gamma titanium aluminide by r2SCAN -> conventional cell volume 32.09 Å³, number of atoms in the cell 2
Mg4Sb2N [I4/mmm] by LAK -> conventional cell volume 274.3 Å³, number of formula units Z 2